r2SCAN+SOC gives BaRuN (P4<sub>2</sub>/mmc) an electronic density of states near the Fermi level (within about 0.2 eV) of 0.427 states/eV per atom.
HSE06 gives the (10-10) surface of SrPtIn (P-62m) (13.1 Å film) (remark: doubtful) an electronic density of states near the Fermi level (within about 0.2 eV) of 0.455 states/eV per atom.
HSE12s predicts that MnPtNi4 (Cmmm) (-0.75% uniaxial strain along [100]) has an electronic density of states near the Fermi level (within about 0.2 eV) of 0.235 states/eV per atom, a near-E<sub>F</sub> spin polarization of -27.38 %, a highest spin magnetic moment among all atomic sites of 4.455 μ_B, a strain-induced change in total energy of 0.221 meV per atom and a σ (uniaxial, tension positive) of -0.601 GPa.
HSE03 predicts that FePt2Ni (P4/mmm) has an electronic density of states near the Fermi level (within about 0.2 eV) of 0.315 states/eV per atom, a near-E<sub>F</sub> spin polarization of -45.41 % and a highest spin magnetic moment among all atomic sites of 3.741 μ_B.
PBEsol gives Hf<sub>4</sub>O (Pm-3m) an electronic density of states near the Fermi level (within about 0.2 eV) of 0.700 states/eV per atom, a Voigt–Reuss–Hill shear modulus of 86.74 GPa, a polycrystalline Young's modulus (Hill) of 218.8 GPa, a c<sub>11</sub> of 243.1 GPa, a c<sub>12</sub> of 107.3 GPa and a c<sub>44</sub> of 102.2 GPa.
HISS gives AlNb5 (Cmmm) (at 7.5 GPa) an electronic density of states near the Fermi level (within about 0.2 eV) of 0.702 states/eV per atom.
HSE03 predicts that AlGa (P-6m2) (on the lattice of MgGa) has an electronic density of states near the Fermi level (within about 0.2 eV) of 0.390 states/eV per atom and a mean Fermi speed of 16.35 10⁵ m/s.
PBEsol gives Co<sub>2</sub>Al<sub>5</sub> (R-3m) an electronic density of states near the Fermi level (within about 0.2 eV) of 0.579 states/eV per atom, a near-E<sub>F</sub> spin polarization of -14.13 % and a highest spin magnetic moment among all atomic sites of 0.567 μ_B.
PBEsol predicts that Hf2Zr3N4 (P-3m1) has an electronic density of states near the Fermi level (within about 0.2 eV) of 0.543 states/eV per atom.
LDA gives rock-salt InAs (Fm-3m) an electronic density of states near the Fermi level (within about 0.2 eV) of 0.584 states/eV per atom, a mean Fermi speed of 8.496 10⁵ m/s, a Voigt–Reuss–Hill shear modulus of 31.45 GPa, a polycrystalline Young's modulus (Hill) of 82.96 GPa, a c<sub>12</sub> of 33.46 GPa and a c<sub>44</sub> of 18.61 GPa. Measurements on InAs (F-43m) find a shear modulus of 28 GPa and a Young's modulus of 74 GPa.
PBEsol gives V<sub>3</sub>B<sub>4</sub> (Immm) (-1% uniaxial strain along [100]) an electronic density of states near the Fermi level (within about 0.2 eV) of 0.403 states/eV per atom, a strain-induced change in total energy of 1.604 meV per atom and a σ (uniaxial, tension positive) of -6.227 GPa.
PBEsol predicts that TiTaMo<sub>6</sub> (Amm2) has an electronic density of states near the Fermi level (within about 0.2 eV) of 0.523 states/eV per atom, a Voigt–Reuss–Hill shear modulus of 96.76 GPa, a polycrystalline Young's modulus (Hill) of 257.1 GPa, a ν (Hill average) of 0.329, a v<sub>L</sub> (polycrystal) of 5.938 km s⁻¹ and an aggregate shear-wave velocity V<sub>S</sub> of 2.999 km s⁻¹.
r2SCAN gives Nb<sub>5</sub>WCo<sub>4</sub> (P4/mmm) an electronic density of states near the Fermi level (within about 0.2 eV) of 1.043 states/eV per atom.
r2SCAN predicts that L12 CrPt3 (Pm-3m) (+3% biaxial strain in the (110) plane, other dimensions held) has an electronic density of states near the Fermi level (within about 0.2 eV) of 1.290 states/eV per atom, a mean Fermi speed of 3.227 10⁵ m/s, a near-E<sub>F</sub> spin polarization of 49.19 % and a highest spin magnetic moment among all atomic sites of 3.031 μ_B. Experiment gives unstrained CrPt3 (Pm-3m) an ordered moment of 2.22 μB (for Cr, 300 K, ordered alloy).
WC predicts that ScMo5 (C2/m) (-0.75% biaxial strain in the (001) plane) has an electronic density of states near the Fermi level (within about 0.2 eV) of 0.690 states/eV per atom, a strain-induced change in total energy of 2.420 meV per atom and a mean in-plane stress σ<sub>∥</sub> (positive = tensile) of -3.185 GPa.
HSE06 gives Sc4HfRu (P4/mmm) an electronic density of states near the Fermi level (within about 0.2 eV) of 0.570 states/eV per atom, a Voigt–Reuss–Hill shear modulus of 49.14 GPa, a polycrystalline Young's modulus (Hill) of 122.4 GPa, a c<sub>11</sub> of 187.4 GPa, a c<sub>12</sub> of 21.21 GPa and a c<sub>13</sub> of 51.71 GPa.
r2SCAN gives Nb<sub>4</sub>V<sub>2</sub>CN (P-3m1) an electronic density of states near the Fermi level (within about 0.2 eV) of 0.597 states/eV per atom, a near-E<sub>F</sub> spin polarization of 30.87 % and a highest spin magnetic moment among all atomic sites of 1.873 μ_B.
HSE06 gives ZrPt8 (I4/mmm) an electronic density of states near the Fermi level (within about 0.2 eV) of 0.709 states/eV per atom.
PBEsol gives Zn<sub>2</sub>GaMg (Pmma) (+2% uniaxial strain along [001], other dimensions held) an electronic density of states near the Fermi level (within about 0.2 eV) of 0.319 states/eV per atom, a strain-induced change in total energy of 2.206 meV per atom and a σ (uniaxial, tension positive) of 2.131 GPa.
r2SCAN+rVV10 gives Pt<sub>3</sub>Ag<sub>2</sub>Cu (P-3m1) an electronic density of states near the Fermi level (within about 0.2 eV) of 0.387 states/eV per atom.
SCAN+rVV10 gives As3Se2S2 (C2/m) an electronic density of states near the Fermi level (within about 0.2 eV) of 0.289 states/eV per atom.
r2SCAN+SOC gives Mg6SnAl (P4/mmm) (on the lattice of Mg6GaAl) (remark: doubtful: the k-mesh, or the interpolation on it, may be too coarse) an electronic density of states near the Fermi level (within about 0.2 eV) of 0.383 states/eV per atom.
HSE12 gives RhCu (P4mm) an electronic density of states near the Fermi level (within about 0.2 eV) of 0.610 states/eV per atom.
HISS gives a (0 1 0) slab of Ag<sub>4</sub>Al<sub>3</sub> (Cm) (5.9 Å film) an electronic density of states near the Fermi level (within about 0.2 eV) of 0.291 states/eV per atom.
HSE12s gives TiW<sub>6</sub> (R-3m) an electronic density of states near the Fermi level (within about 0.2 eV) of 0.341 states/eV per atom.
PBEsol gives a (1 1 0) slab of MgAg<sub>2</sub>Cu (Fm-3m) (6.7 Å film) (remark: doubtful) an electronic density of states near the Fermi level (within about 0.2 eV) of 0.414 states/eV per atom.
LDA gives Mg<sub>3</sub>Au<sub>4</sub>Al (I4/mmm) an electronic density of states near the Fermi level (within about 0.2 eV) of 0.249 states/eV per atom.
r2SCAN predicts that RuNi<sub>5</sub>Sn<sub>2</sub> (I4/mmm) has an electronic density of states near the Fermi level (within about 0.2 eV) of 0.776 states/eV per atom, a near-E<sub>F</sub> spin polarization of -65.26 % and a highest spin magnetic moment among all atomic sites of 0.536 μ_B.
LDA gives a sheet of FeCl2 (two layers, parallel, Cl over Fe) an electronic density of states near the Fermi level (within about 0.2 eV) of 0.897 states/eV per atom, a near-E<sub>F</sub> spin polarization of -100 % and a highest spin magnetic moment among all atomic sites of 3.539 μ_B.
LDA predicts that PtAlIn (P4/nmm) (+2.25% uniaxial strain along [100], other dimensions held) has an electronic density of states near the Fermi level (within about 0.2 eV) of 0.396 states/eV per atom.
rMS-RPBEl predicts that Ag<sub>2</sub>InBi<sub>2</sub> (P2<sub>1</sub>/m) (remark: doubtful) has an electronic density of states near the Fermi level (within about 0.2 eV) of 0.425 states/eV per atom.
r2SCAN gives Ti<sub>2</sub>Pd<sub>3</sub> (C2/m) an electronic density of states near the Fermi level (within about 0.2 eV) of 0.954 states/eV per atom.